the potassium bismuth selenide KBiSe2 (space group R-3m, #166) was studied in r2SCAN+rVV10, where its average electron effective mass equals 0.22 m0.